DFT results

barium holmium telluride BaHo₂Te₄ [Pnma, no. 62] | r2SCAN+rVV10 | unit cell volume (28 atoms) 975.0 Å³